{"compound": "Al2NP", "space_group": "P3m1", "method": "rVV10", "volume of the unit cell [Å³]": 61.70, "number of formula units Z": 1, "volume per atom [Å³]": 15.42}